HoVPd [P-62m] by PBE => cell volume (Z = 3) 176.5 Å³
ScB [No. 221] by r2SCAN => cell volume (Z = 1) 26.08 Å³, volume per atom 13.04 Å³
Sc2Se3 [No. 62] by PET-OMat-S (machine-learned potential) => cell volume 428.8 Å³, number of atoms in the cell 20
Al3Cu3MoW [No. 25] by PBE => cell volume (8 atoms) 112.7 Å³, volume per atom 14.09 Å³
InHf2O [No. 194] by SevenNet-0 (machine-learned potential) (remark: doubtful: it relaxed to a cell whose proportions differ from the given one's by over 8%) => cell volume 132.2 Å³, number of formula units Z 2
Cd4Cu2La3 [No. 12] by r2SCAN => cell volume (18 atoms) 446.9 Å³, volume per atom 24.83 Å³
AlW3Mo4 [P2] by EAM (force field) => cell volume 128.2 Å³, number of atoms in the cell 8, volume per atom 16.03 Å³
AlIn2Sb3 [No. 44] by PBEsol => cell volume (Z = 2) 391.7 Å³, volume per atom 32.64 Å³
Cs2CdGe3Se8 [P212121] by HSE06 => cell volume (56 atoms) 1941 Å³
rhombohedral graphite (C) by vdW-DF-cx => cell volume (hexagonal axes, 6 atoms) 51.36 Å³
SrAlF6 [Fm-3m] by LDA => cell volume 565.7 Å³, number of formula units Z 4
Al4TeSeS2 [P3m1] by rVV10 => cell volume 203.5 Å³, number of formula units Z 1
BaSrHf2O6 [I-42m] by r2SCAN => cell volume 280.5 Å³, number of formula units Z 2
CdPb4S2Se3 [No. 160] by r2SCAN => cell volume (hexagonal axes, Z = 3) 807.9 Å³
Sr7Br2Cl12 [P-6] by r2SCAN+rVV10 => cell volume 554.6 Å³, number of atoms in the cell 21, volume per atom 26.41 Å³
TiMgCs2Br6 [No. 164] by PET-OMat-S (machine-learned potential) => cell volume 349.0 Å³, number of atoms in the cell 10